Simulation summary

1. NbTaCr$_{2}$C$_{4}$ in P2/m: PBEsol+DMFT γ$_{el}$ 55.488 mJ/(mol K²)
2. CoPt3Ni12 in P4/mmm: PBEsol+DMFT γ$_{el}$ 225.9 mJ/(mol K²)
3. Fe$_{4}$Ta$_{4}$TiHf$_{7}$ in C2/m: PBEsol+DMFT γ$_{el}$ 73.09 mJ/(mol K²)
4. Cu$_{4}$PdTa in F$\bar{4}$3m: PBEsol+DMFT γ$_{el}$ 10.152 mJ/(mol K²)
5. Al$_{5}$PtCo$_{4}$ in P4/mmm, shear strain of +3.38% between the [110] and [001] directions: PBEsol+DMFT γ$_{el}$ 8.58 mJ/(mol K²)
6. AlGaTi$_{2}$ in Fm$\bar{3}$m: PBEsol+DMFT γ$_{el}$ 16.720 mJ/(mol K²)
7. Ru$_{5}$Ag$_{2}$ in I4/mmm: PBEsol+DMFT γ$_{el}$ 19.852 mJ/(mol K²)
8. Pt$_{2}$Mo in Immm, uniaxial strain ε = -2% along [010]: PBEsol+DMFT γ$_{el}$ 4.758 mJ/(mol K²)